AlTa7 [Im-3m, No. 229]; DFT (r2SCAN); conventional cell volume (16 atoms) 283.2 Å³; volume per atom 17.70 Å³
Y5C2As4 [C2/m, No. 12]; r2SCAN+rVV10; conventional cell volume 477.4 Å³; number of formula units Z 2